First-principles data

According to PBE+D3(BJ), rhombohedral InGaSeTe (space group R3m) has a volume of the conventional unit cell (hexagonal axes) of 354.6 Å³, a number of formula units Z of 3 and a volume per atom of 29.55 Å³.
At the PET-OMAD-S (machine-learned potential) level, orthorhombic Hf2NbAl (space group Cmcm) shows a volume of the conventional unit cell (16 atoms) of 303.0 Å³.
At the r2SCAN level, monoclinic K2PaIr3O12 (space group C2) shows a volume of the conventional unit cell of 562.3 Å³ and a number of atoms in the cell of 36.
At the PBEsol level, rhombohedral Y2O3 (space group R-3c) shows a volume of the conventional unit cell (hexagonal axes, Z = 6) of 428.4 Å³.
According to PET-OMAD-S (machine-learned potential), cubic SnSi3C4 (space group P-43m) has a volume of the conventional unit cell of 92.57 Å³, a number of formula units Z of 1 and a volume per atom of 11.57 Å³.
According to rVV10, monoclinic C6F6 (space group P21/c) (remark: doubtful: two programs disagree under rVV10) has a volume of the conventional unit cell of 287.3 Å³ and a number of atoms in the cell of 24.
At the r2SCAN level, hexagonal LiBa2Mg3 (space group P63/mmc) shows a volume of the conventional unit cell (Z = 2) of 409.0 Å³.
According to PET-MAD-S 1.6+D3(BJ) (machine-learned potential), MgY2Se4 (space group C2) has a volume of the conventional unit cell (14 atoms) of 447.5 Å³.
According to r2SCAN, Co5Ru4 (space group I4/mmm) has a volume of the conventional unit cell of 223.0 Å³, a number of atoms in the cell of 18 and a volume per atom of 12.39 Å³.
At the PBEsol level, triclinic Na2Be4(B2O5)(BO3)2 (space group P1) shows a volume of the conventional unit cell of 1621 Å³ and a number of formula units Z of 8.
According to PET-OMAD-S (machine-learned potential), orthorhombic B5N3As2 (space group Imm2) has a volume of the conventional unit cell of 170.8 Å³, a number of atoms in the cell of 20 and a volume per atom of 8.542 Å³.
According to r2SCAN, hexagonal MgZnMo3O8 (space group P63mc) has a volume of the conventional unit cell of 284.2 Å³ and a number of formula units Z of 2.